Calculated properties

SevenNet-l3i5 (machine-learned potential) run on NbReP [Pnma] finished: unit-cell volume = 178.6 Å³, number of formula units Z = 4
r2SCAN run on Ga-III [I4/mmm] finished: unit-cell volume = 35.68 Å³, number of atoms in the cell = 2, volume per atom = 17.84 Å³
r2SCAN run on CuGeLa [P-6m2] finished: unit-cell volume (3 atoms) = 66.14 Å³, volume per atom = 22.05 Å³
LDA run on Mo2Se3Te [Cm] finished: unit-cell volume = 504.7 Å³, number of formula units Z = 4, volume per atom = 21.03 Å³
LDA run on AuC2Cs [P4/mmm] finished: unit-cell volume (Z = 1) = 108.8 Å³
r2SCAN run on Ta4W3Mo [Pmmm] finished: unit-cell volume = 134.2 Å³, number of formula units Z = 1
r2SCAN run on Au7Sb3 [Immm] finished: unit-cell volume = 436.4 Å³, number of formula units Z = 2, volume per atom = 21.82 Å³
PBEsol run on ZnGaPS [R3m] finished: unit-cell volume (hexagonal axes, 12 atoms) = 236.7 Å³
r2SCAN run on SnWO5 [Pm] finished: unit-cell volume (7 atoms) = 94.56 Å³, volume per atom = 13.51 Å³
SevenNet-0 (machine-learned potential) run on FeIr3Ta4 [I4/mmm] finished: unit-cell volume = 254.3 Å³, number of formula units Z = 2
r2SCAN run on Ti2CS [R3m] finished: unit-cell volume (hexagonal axes, Z = 3) = 149.5 Å³
MACE-MPA-0 (machine-learned potential) run on Y3TaO7 [C2221] finished: unit-cell volume (44 atoms) = 602.7 Å³
r2SCAN+rVV10 run on InBiSe [P21/m] finished: unit-cell volume = 197.4 Å³, number of formula units Z = 2
PBEsol run on PbSnTe4Zn2 [R3m] finished: unit-cell volume (hexagonal axes, Z = 3) = 649.5 Å³
MACE-MPA-0 (machine-learned potential) run on A15 IrV3 finished: unit-cell volume = 107.4 Å³, number of atoms in the cell = 8, volume per atom = 13.43 Å³
PET-OMat-S+D3(BJ) (machine-learned potential) run on Sc2S2Se [R-3m] finished: unit-cell volume (hexagonal axes) = 326.0 Å³, number of formula units Z = 3
PET-OMat-S (machine-learned potential) run on Fe2Ni3Pt [P4/mmm] finished: unit-cell volume (Z = 1) = 72.29 Å³
r2SCAN run on BeCaF6K2 [Fm-3m] finished: unit-cell volume = 513.2 Å³, number of atoms in the cell = 40
r2SCAN+rVV10 run on Tl3YCl6 [C2] finished: unit-cell volume (Z = 2) = 694.6 Å³
MACE-MPA-0 (machine-learned potential) run on Ge2Pd2Sr [I4/mmm] finished: unit-cell volume (10 atoms) = 203.7 Å³
LDA run on PdPtSi [F-43m] finished: unit-cell volume (Z = 4) = 177.8 Å³
r2SCAN+SOC run on H2HfTe [R3m] finished: unit-cell volume (hexagonal axes) = 165.6 Å³, number of atoms in the cell = 12, volume per atom = 13.80 Å³
r2SCAN run on Ca2NbO3 [C2/m] finished: unit-cell volume (Z = 2) = 148.3 Å³, volume per atom = 12.35 Å³
PET-MAD-S 1.6 (machine-learned potential) run on Ba2BrH3 [P-3m1] finished: unit-cell volume (Z = 1) = 130.3 Å³